{"formula": "orthorhombic perovskite YGaO₃", "case": "V_Ga, at the allowed chemical potentials that minimize its formation energy", "xc": "r2SCAN with HSE06 band edges", "remark": "further charges may be stable", "defect formation energy at the valence band maximum (q = +1) [eV]": 3.95, "defect formation energy at the valence band maximum (q = -1) [eV]": 7.14, "defect formation energy at the valence band maximum (q = -2) [eV]": 8.26, "defect formation energy at the valence band maximum (q = -3) [eV]": 10.04}
{"formula": "CdS", "sg": "P6₃mc, hexagonal", "case": "F_S, 2b site at fractional coordinates 1/3, 2/3, 0.44, optimal growth conditions for forming this defect", "xc": "r2SCAN+rVV10 with HSE06 band edges", "remark": "further charges may be stable", "defect formation energy at the valence band maximum (q = +1) [eV]": -0.59, "defect formation energy at the valence band maximum (q = -1) [eV]": 3.44}
{"formula": "perovskite CaSnO₃", "case": "Al_Sn, at the allowed chemical potentials that minimize its formation energy", "xc": "r2SCAN with HSE06 band edges", "defect formation energy at the valence band maximum (q = 0) [eV]": 1.91, "defect formation energy at the valence band maximum (q = -1) [eV]": 3.23}
{"formula": "wurtzite GaN", "sg": "P6₃mc, hexagonal", "case": "Zn_Ga, at the allowed chemical potentials that minimize its formation energy", "xc": "r2SCAN with HSE06 band edges", "remark": "further charges may be stable", "defect formation energy at the valence band maximum (q = 0) [eV]": 2.57, "defect formation energy at the valence band maximum (q = -1) [eV]": 3.13}
{"formula": "Mg4CdS5", "sg": "I-4m2", "case": "Mg vacancy, site 4e at 0 0 0.4, in the growth that favours it most", "xc": "r2SCAN with HSE06 band edges", "remark": "further charges may be stable", "defect formation energy at the valence band maximum (q = +4) [eV]": 0.68, "defect formation energy at the valence band maximum (q = +3) [eV]": 0.86, "defect formation energy at the valence band maximum (q = +2) [eV]": 0.90, "defect formation energy at the valence band maximum (q = +1) [eV]": 2.32, "defect formation energy at the valence band maximum (q = 0) [eV]": 3.09, "defect formation energy at the valence band maximum (q = -1) [eV]": 3.90}
{"formula": "Li₄InAsO₆", "sg": "C2, monoclinic", "case": "N_O, 4c site (0.22, 0.3, 0.73), most favorable growth conditions for this defect", "xc": "r2SCAN with HSE06 band edges", "defect formation energy at the valence band maximum (q = +1) [eV]": 1.78, "defect formation energy at the valence band maximum (q = 0) [eV]": 2.96, "defect formation energy at the valence band maximum (q = -1) [eV]": 5.33}
{"formula": "rhombohedral Bi₂Te₃", "case": "Sb_Te, 6c site (0, 0, 0.21), most favorable growth conditions for this defect", "xc": "r2SCAN+rVV10 with HSE06 band edges", "defect formation energy at the valence band maximum (q = 0) [eV]": 0.71, "defect formation energy at the valence band maximum (q = -1) [eV]": 0.71}
{"formula": "GaSe", "sg": "C2/m", "case": "F on Se's site, site 4i at 0.34 0 0.94, in the growth that favours it most", "xc": "r2SCAN+rVV10 with HSE06 band edges", "remark": "further charges may be stable", "defect formation energy at the valence band maximum (q = +1) [eV]": 0.59, "defect formation energy at the valence band maximum (q = 0) [eV]": 1.85, "defect formation energy at the valence band maximum (q = -1) [eV]": 2.94, "defect formation energy at the valence band maximum (q = -2) [eV]": 5.25, "defect formation energy at the valence band maximum (q = -3) [eV]": 7.35}
{"formula": "BiIn3Te6", "sg": "P21/m", "case": "Mg on In's site, site 2e at 0.46 0.25 0.66, in the growth that favours it most", "xc": "r2SCAN+rVV10 with HSE06 band edges", "remark": "further charges may be stable", "defect formation energy at the valence band maximum (q = -1) [eV]": 0.17}
{"formula": "CsPrS₂", "sg": "R3̄m, rhombohedral", "case": "V_Pr, at the allowed chemical potentials that minimize its formation energy", "xc": "r2SCAN+rVV10 with HSE06 band edges", "remark": "further charges may be stable", "defect formation energy at the valence band maximum (q = +3) [eV]": 1.02, "defect formation energy at the valence band maximum (q = +2) [eV]": 1.77, "defect formation energy at the valence band maximum (q = +1) [eV]": 2.33, "defect formation energy at the valence band maximum (q = 0) [eV]": 3.89, "defect formation energy at the valence band maximum (q = -1) [eV]": 4.96, "defect formation energy at the valence band maximum (q = -2) [eV]": 6.24}
{"formula": "rock-salt SrS", "sg": "Fm3̄m, cubic", "case": "N_S, at the allowed chemical potentials that minimize its formation energy", "xc": "r2SCAN+rVV10 with HSE06 band edges", "defect formation energy at the valence band maximum (q = +2) [eV]": 0.08, "defect formation energy at the valence band maximum (q = +1) [eV]": 0.69, "defect formation energy at the valence band maximum (q = 0) [eV]": 1.41, "defect formation energy at the valence band maximum (q = -1) [eV]": 3.25}
{"formula": "Mg₂CdO₃", "sg": "P3̄m1, trigonal", "case": "Mg_Cd, at the allowed chemical potentials that minimize its formation energy", "xc": "r2SCAN with HSE06 band edges", "defect formation energy at the valence band maximum (q = 0) [eV]": 0.09}
{"formula": "ordered Hg₀.₂₅Zn₀.₇₅Se", "sg": "Pmn2₁, orthorhombic", "case": "F_Se, Wyckoff position 4b at (0.24, 0.66, 0.36), most favourable chemical potential limit for the defect", "xc": "r2SCAN+rVV10 with HSE06 band edges", "defect formation energy at the valence band maximum (q = +1) [eV]": 0.45, "defect formation energy at the valence band maximum (q = 0) [eV]": 1.99, "defect formation energy at the valence band maximum (q = -1) [eV]": 2.67}
{"formula": "BiScS₃", "sg": "P2₁/m, monoclinic", "case": "Fe_Sc, at the allowed chemical potentials that minimize its formation energy", "xc": "r2SCAN+rVV10 with HSE06 band edges", "defect formation energy at the valence band maximum (q = +2) [eV]": 0.60, "defect formation energy at the valence band maximum (q = +1) [eV]": 0.56, "defect formation energy at the valence band maximum (q = 0) [eV]": 0.68, "defect formation energy at the valence band maximum (q = -1) [eV]": 1.59}
{"formula": "Sr₃Ga₂P₄", "sg": "C2/c, monoclinic", "case": "C_P, Wyckoff site 8f, x = 0.16, y = 0.08, z = 0.58, optimal growth conditions for forming this defect", "xc": "r2SCAN with HSE06 band edges", "defect formation energy at the valence band maximum (q = +3) [eV]": 2.95, "defect formation energy at the valence band maximum (q = +2) [eV]": 2.61, "defect formation energy at the valence band maximum (q = 0) [eV]": 2.81, "defect formation energy at the valence band maximum (q = -1) [eV]": 3.10}
{"formula": "Ga4SbAs3", "sg": "P-43m", "case": "interstitial As, in the growth that favours it most", "xc": "r2SCAN+rVV10 with HSE06 band edges", "defect formation energy at the valence band maximum (q = +2) [eV]": 3.51, "defect formation energy at the valence band maximum (q = +1) [eV]": 3.15, "defect formation energy at the valence band maximum (q = 0) [eV]": 3.38, "defect formation energy at the valence band maximum (q = -1) [eV]": 3.88}
{"formula": "KNa₂BO₃", "sg": "Pmmn, orthorhombic", "case": "F_O, Wyckoff position 2b at (0.25, 0.75, 0.96), most favourable chemical potential limit for the defect", "xc": "r2SCAN with HSE06 band edges", "defect formation energy at the valence band maximum (q = +1) [eV]": -1.57, "defect formation energy at the valence band maximum (q = 0) [eV]": 2.38, "defect formation energy at the valence band maximum (q = -1) [eV]": 6.84}
{"formula": "Mg₂InSbN₄", "sg": "Pmn2₁, orthorhombic", "case": "Mg_In, chemical potentials set by the host's decomposition products", "xc": "r2SCAN with HSE06 band edges", "defect formation energy at the valence band maximum (q = +2) [eV]": 1.35, "defect formation energy at the valence band maximum (q = 0) [eV]": 1.52, "defect formation energy at the valence band maximum (q = -1) [eV]": 2.08}
{"formula": "K₂AuP", "sg": "Cmcm, orthorhombic", "case": "V_K, at the allowed chemical potentials that minimize its formation energy", "xc": "r2SCAN+rVV10 with HSE06 band edges", "remark": "further charges may be stable", "defect formation energy at the valence band maximum (q = -1) [eV]": 1.18}
{"formula": "Nd(IO₃)₃", "sg": "P2₁/c, monoclinic", "case": "V_Nd, chemical potentials set by the host's decomposition products", "xc": "r2SCAN with HSE06 band edges", "remark": "further charges may be stable", "defect formation energy at the valence band maximum (q = +1) [eV]": 2.46, "defect formation energy at the valence band maximum (q = 0) [eV]": 4.61, "defect formation energy at the valence band maximum (q = -1) [eV]": 6.54, "defect formation energy at the valence band maximum (q = -3) [eV]": 10.20}
{"formula": "Ag2Al2TeSe3", "sg": "C2", "case": "F on Te's site, in the growth that favours it most", "xc": "r2SCAN+rVV10 with HSE06 band edges", "defect formation energy at the valence band maximum (q = +1) [eV]": 0.87, "defect formation energy at the valence band maximum (q = 0) [eV]": 2.78, "defect formation energy at the valence band maximum (q = -1) [eV]": 3.70, "defect formation energy at the valence band maximum (q = -2) [eV]": 6.65}
{"formula": "wolframite-type ScTaO₄", "case": "Ti_Ta, at the allowed chemical potentials that minimize its formation energy", "xc": "r2SCAN with HSE06 band edges", "remark": "further charges may be stable", "defect formation energy at the valence band maximum (q = +1) [eV]": 0.79, "defect formation energy at the valence band maximum (q = 0) [eV]": 1.71, "defect formation energy at the valence band maximum (q = -1) [eV]": 2.83, "defect formation energy at the valence band maximum (q = -2) [eV]": 8.00}
{"formula": "BeZnSi₂As₄", "sg": "I4̄, tetragonal", "case": "V_As, at the allowed chemical potentials that minimize its formation energy", "xc": "r2SCAN with HSE06 band edges", "defect formation energy at the valence band maximum (q = +1) [eV]": 2.06, "defect formation energy at the valence band maximum (q = 0) [eV]": 2.63, "defect formation energy at the valence band maximum (q = -1) [eV]": 3.35}
{"formula": "Si₂ON₂", "sg": "Cmc2₁, orthorhombic", "case": "P_Si, at the allowed chemical potentials that minimize its formation energy", "xc": "r2SCAN with HSE06 band edges", "defect formation energy at the valence band maximum (q = +1) [eV]": -2.04, "defect formation energy at the valence band maximum (q = 0) [eV]": 3.29, "defect formation energy at the valence band maximum (q = -1) [eV]": 7.37}
{"formula": "AgBi₂InS₅", "sg": "Cmc2₁, orthorhombic", "case": "Bi_Ag, at the allowed chemical potentials that minimize its formation energy", "xc": "r2SCAN with HSE06 band edges", "defect formation energy at the valence band maximum (q = +2) [eV]": -1.22, "defect formation energy at the valence band maximum (q = +1) [eV]": 0.42, "defect formation energy at the valence band maximum (q = 0) [eV]": 2.04, "defect formation energy at the valence band maximum (q = -1) [eV]": 3.35, "defect formation energy at the valence band maximum (q = -2) [eV]": 4.66, "defect formation energy at the valence band maximum (q = -3) [eV]": 6.68}
{"formula": "AgIn₂AsS₂", "sg": "I4̄m2, tetragonal", "case": "V_As, at the allowed chemical potentials that minimize its formation energy", "xc": "r2SCAN+rVV10 with HSE06 band edges", "remark": "further charges may be stable", "defect formation energy at the valence band maximum (q = +1) [eV]": 1.73, "defect formation energy at the valence band maximum (q = -1) [eV]": 2.55}
{"formula": "wurtzstannite Cu₂HgGeS₄", "case": "V_Hg, at the allowed chemical potentials that minimize its formation energy", "xc": "r2SCAN with HSE06 band edges", "remark": "further charges may be stable", "defect formation energy at the valence band maximum (q = 0) [eV]": 2.06, "defect formation energy at the valence band maximum (q = -1) [eV]": 2.11, "defect formation energy at the valence band maximum (q = -2) [eV]": 2.31}
{"formula": "CuZn2InSe4", "sg": "I-42m", "case": "Zn on In's site, in the growth that favours it most", "xc": "r2SCAN with HSE06 band edges", "remark": "further charges may be stable", "defect formation energy at the valence band maximum (q = 0) [eV]": 0.68, "defect formation energy at the valence band maximum (q = -1) [eV]": 0.92}
{"formula": "SrZr₆O₂F₂₂", "sg": "P6₃mc, hexagonal", "case": "Cl_O, 2b site at fractional coordinates 1/3, 2/3, 0.35, optimal growth conditions for forming this defect", "xc": "r2SCAN with HSE06 band edges", "remark": "The perfect crystal gains by a distortion that a defect or a carrier set off in another calculation, so it is probably unstable at 0 K, and these numbers are for the undistorted form", "defect formation energy at the valence band maximum (q = +1) [eV]": -4.43, "defect formation energy at the valence band maximum (q = -1) [eV]": 7.72}
{"formula": "PdGeS₃", "sg": "C2/m, monoclinic", "case": "Cr_Pd, at the allowed chemical potentials that minimize its formation energy", "xc": "r2SCAN+rVV10 with HSE06 band edges", "remark": "further charges may be stable", "defect formation energy at the valence band maximum (q = +1) [eV]": 0.60, "defect formation energy at the valence band maximum (q = 0) [eV]": 0.83}
{"formula": "CuAu-ordered GaAs₀.₅P₀.₅", "sg": "P4̄m2, tetragonal", "case": "Pᵢ, at the allowed chemical potentials that minimize its formation energy", "xc": "r2SCAN with HSE06 band edges", "defect formation energy at the valence band maximum (q = +3) [eV]": 3.53, "defect formation energy at the valence band maximum (q = +2) [eV]": 3.22, "defect formation energy at the valence band maximum (q = +1) [eV]": 2.87, "defect formation energy at the valence band maximum (q = 0) [eV]": 3.42, "defect formation energy at the valence band maximum (q = -1) [eV]": 4.42}
{"formula": "CsTmZnTe3", "sg": "Cmcm", "case": "Al on Zn's site, in the growth that favours it most", "xc": "r2SCAN+rVV10 with HSE06 band edges", "defect formation energy at the valence band maximum (q = +1) [eV]": -0.85, "defect formation energy at the valence band maximum (q = -1) [eV]": 3.00}